{"compound": "ZrTl₂Te₃", "space_group": "No. 12", "method": "r2SCAN+rVV10", "volume of the unit cell (Z = 4) [Å³]": 786.7, "volume per atom [Å³]": 32.78}
{"compound": "Ag3BiTe4", "space_group": "P-1", "method": "r2SCAN+rVV10", "volume of the unit cell [Å³]": 218.6, "number of formula units Z": 1}
{"compound": "WNbLiO₆", "space_group": "No. 146", "method": "PBE", "volume of the unit cell (hexagonal axes) [Å³]": 327.6, "number of formula units Z": 3}
{"compound": "V2Ta3C5", "space_group": "C2/m", "method": "r2SCAN", "volume of the unit cell (Z = 2) [Å³]": 208.0}
{"compound": "RhCaAs", "space_group": "No. 62", "method": "r2SCAN", "volume of the unit cell [Å³]": 224.4, "number of formula units Z": 4, "volume per atom [Å³]": 18.70}
{"compound": "PtHf₃", "space_group": "No. 194", "method": "SevenNet-0 (machine-learned potential)", "volume of the unit cell [Å³]": 160.3, "number of formula units Z": 2, "volume per atom [Å³]": 20.04}
{"compound": "gold dioxide (AuO₂)", "space_group": "No. 166", "method": "optB88-vdW", "volume of the unit cell (hexagonal axes, 9 atoms) [Å³]": 114.8, "volume per atom [Å³]": 12.76}
{"compound": "cubic Laves phase Cu₂Mg", "method": "PET-OMat-S (machine-learned potential)", "volume of the unit cell [Å³]": 345.1, "number of atoms in the cell": 24}
{"compound": "LiSbS₂", "space_group": "No. 15", "method": "rev-vdW-DF2", "volume of the unit cell (Z = 4) [Å³]": 332.5, "volume per atom [Å³]": 20.78}
{"compound": "SnInAlMgO₆", "space_group": "No. 146", "method": "r2SCAN+rVV10", "volume of the unit cell (hexagonal axes) [Å³]": 325.4, "number of atoms in the cell": 30}
{"compound": "Pt₂ScCa", "space_group": "No. 38", "method": "HSE06", "volume of the unit cell (8 atoms) [Å³]": 165.1}
{"compound": "InNbO4", "space_group": "I41/a", "method": "r2SCAN", "volume of the unit cell (Z = 4) [Å³]": 276.1}
{"compound": "Pd₃Ta", "space_group": "No. 59", "method": "r2SCAN", "volume of the unit cell [Å³]": 364.6, "number of atoms in the cell": 24}
{"compound": "Bi2Si2O7", "space_group": "C2/m", "method": "PBEsol", "volume of the unit cell [Å³]": 306.2, "number of formula units Z": 2}
{"compound": "Mn₂CuTlCl₆", "space_group": "No. 15", "method": "r2SCAN+U+rVV10", "volume of the unit cell (40 atoms) [Å³]": 1064}
{"compound": "Sn₄CdTe₅", "space_group": "No. 87", "method": "PBEsol", "volume of the unit cell (Z = 2) [Å³]": 603.7}
{"compound": "Ni₂PdRhGe₂", "space_group": "No. 99", "method": "PBEsol", "volume of the unit cell (Z = 1) [Å³]": 78.02}
{"compound": "D022-Ga₃Ti", "method": "r2SCAN", "volume of the unit cell (Z = 2) [Å³]": 123.5}
{"compound": "Co₄La₈O₁₇", "space_group": "No. 5", "method": "PBE+U", "volume of the unit cell (Z = 2) [Å³]": 780.1}
{"compound": "InCoLa₄", "space_group": "No. 12", "method": "LDA", "volume of the unit cell [Å³]": 652.3, "number of formula units Z": 4, "volume per atom [Å³]": 27.18}
{"compound": "wurtzite ZnSe", "space_group": "P63mc", "method": "PBE", "volume of the unit cell [Å³]": 94.27, "number of formula units Z": 2, "volume per atom [Å³]": 23.57}
{"compound": "Ba2MgCd3Bi4", "space_group": "P-4m2", "method": "PBE", "volume of the unit cell (10 atoms) [Å³]": 332.7, "volume per atom [Å³]": 33.27}
{"compound": "sodium β-alumina (NaAl₁₁O₁₇)", "method": "vdW-DF-cx", "volume of the unit cell [Å³]": 621.8, "number of atoms in the cell": 58, "volume per atom [Å³]": 10.72}
{"compound": "In4PbSi", "space_group": "R3m", "method": "PBEsol", "volume of the unit cell (hexagonal axes, 18 atoms) [Å³]": 479.6}